At the r2SCAN level, Ca$_2$Ga$_2$O$_5$ (calcium gallium oxide) in Ima2, #46 shows a theoretical density at a temperature of 300 K of 4.51 g/cc, a static bulk modulus of 145 GPa, a B(0 K) of 140 GPa, a B(300 K) of 137 GPa, an isobaric heat capacity at 300 K of 180.9 J/(mol K) and a specific heat c at T = 300 K of 0.604 J/g·K.
At the r2SCAN level, intermetallic Sc$_5$PdAg$_4$ in P4/mmm, #123 shows a distance to the convex hull of 2 meV/atom, a cohesive energy E$_c$ of 3.96 eV/atom, a density of states at the Fermi level of 0.66 per eV per atom, a Sommerfeld parameter γ from the bare DOS at E$_F$ of 15.6 mJ/(mol K²) and a volumetric mass density of 6.50 g/cc.